Calculated properties

Ca3Al2N4 [C2/c], temperature: 300 by PET-OMAD, anharmonic (SCPH), on a structure that the potential relaxed and DFT didn't -> lowest static phonon frequency in the supercell at room temperature (SCPH, machine-learned potential) 73 cm⁻¹, static frequency of the softest cell-doubling mode at room temperature (SCPH, machine-learned potential) 87 cm⁻¹, anharmonicity measure σ including zero-point motion at room temperature from SCPH with a machine-learned potential 0.20, vibrational free energy at room temperature from SCPH with a machine-learned potential 45.0 meV/atom, dynamical stabilization temperature (SCPH, machine-learned potential) 0.0 K, anharmonicity measure σ^A at room temperature without zero-point motion (SCPH, machine-learned potential) 0.18